Computed values

r2SCAN run on Co3Zr4Si in Pm, no. 6 finished: hull distance = 136 meV/atom, cohesive energy of the solid = 5.57 eV atom⁻¹, DOS(EF) = 0.58 per eV per atom, bare Sommerfeld coefficient = 10.96 mJ/(mol K²), volumetric mass density = 7.01 g/cm³
r2SCAN run on Ni2AgS4 in Fd-3m, no. 227 finished: hull distance = 58 meV/atom, cohesive energy of the solid = 3.75 eV atom⁻¹, DOS(EF) = 0.38 per eV per atom, bare Sommerfeld coefficient = 6.23 mJ/(mol K²), volumetric mass density = 4.93 g/cm³
r2SCAN run on Mg6BaGe2 in P4/mmm, no. 123 finished: hull distance = 42 meV/atom, cohesive energy of the solid = 2.52 eV atom⁻¹, DOS(EF) = 0.25 per eV per atom, bare Sommerfeld coefficient = 5.40 mJ/(mol K²), volumetric mass density = 3.30 g/cm³
r2SCAN run on Ag3Ba6N in P21/c, no. 14 finished: hull distance = 65 meV/atom, cohesive energy of the solid = 2.84 eV atom⁻¹, DOS(EF) = 0.66 per eV per atom, bare Sommerfeld coefficient = 15.7 mJ/(mol K²), volumetric mass density = 4.99 g/cm³
r2SCAN run on Sr2LiNH2 in Pnma, no. 62 finished: S_vib at 50 K = 12.0 J/(mol K), S_vib at 100 K = 36.6 J/(mol K), S_vib at 200 K = 84.0 J/(mol K), S_vib at 298 K = 123.0 J/(mol K), S_vib at 600 K = 209.4 J/(mol K), S_vib at 1000 K = 281.4 J/(mol K)
r²SCAN+rVV10 run on CoRuSe2 in P-4m2 finished: hull distance = 218 meV/atom, cohesive energy of the solid = 4.47 eV atom⁻¹, DOS(EF) = 0.36 per eV per atom, bare Sommerfeld coefficient = 3.40 mJ/(mol K²), volumetric mass density = 6.94 g/cm³
r2SCAN run on RhFeGe2 in Pmc21, no. 26 finished: hull distance = 70 meV/atom, cohesive energy of the solid = 4.70 eV atom⁻¹, DOS(EF) = 0.43 per eV per atom, bare Sommerfeld coefficient = 4.08 mJ/(mol K²), volumetric mass density = 8.52 g/cm³
first-order quasi-harmonic phonons in HSE06 (with r²SCAN's k-mesh correction) run on Mg2BaO3 in Immm, no. 71 finished: KR (300 K, HSE06) = 109.3 GPa, linear expansion coefficient α averaged over 300–1000 K with the HSE06 hybrid functional = 13.62 ppm/K, orientationally averaged CLTE at T = 300 K calculated with HSE06 = 11.9 ppm/K, mode-averaged Gruneisen parameter ⟨γ⟩ from HSE06 at T = 300 K = 1.60, constant-pressure heat capacity Cp at 300 K (HSE06) = 123.0 J/(mol K), HSE06 thermal pressure coefficient at 300 K = 4.01 MPa/K
r²SCAN, quasi-harmonic to first order, at constant pressure, with the electrons' part, if any run on MoPt2-type Pt2W finished: heat capacity at constant pressure at 300 K (r2SCAN) = 74.7 J/(mol K)
r2SCAN run on Ni2MgY2 in Cmmm, no. 65 finished: hull distance = 0.0 meV/atom, cohesive energy of the solid = 4.19 eV atom⁻¹, DOS(EF) = 0.69 per eV per atom, bare Sommerfeld coefficient = 8.20 mJ/(mol K²), volumetric mass density = 5.09 g/cm³
PBEsol+DMFT run on NiZrP in P-6m2, no. 187 finished: linear specific heat coefficient γ = 4.731 mJ/(mol K²)
r2SCAN run on BiSnIr in F-43m, no. 216 finished: hull distance = 131 meV/atom, cohesive energy of the solid = 4.28 eV atom⁻¹, DOS(EF) = 0.58 per eV per atom, bare Sommerfeld coefficient = 4.11 mJ/(mol K²), volumetric mass density = 12.35 g/cm³, formation energy with SOC = -0.002 eV atom⁻¹